Calculations on Sr2Pd6AlP (space group R-3m) with r2SCAN yield a Bader partial charge averaged over Sr sites of 1.45 e, a Bader partial charge averaged over Pd sites of -0.75 e, a Bader partial charge averaged over Al sites of 1.81 e and a Bader partial charge averaged over P sites of -0.22 e.
With r2SCAN + spin-orbit coupling, we obtain for NiPd9Pt2 (space group P4/mmm) a spin magnetization μ₀M of 0.34 T.